indium iron iridium oxide InFeIr2O7 in No. 74 by LDA (remark: not the ground state) → net magnetic moment per formula unit 3.45 μB
Nb-Pd compound Nb8Pd in No. 69 by PBEsol → net magnetic moment per formula unit 0.00 μB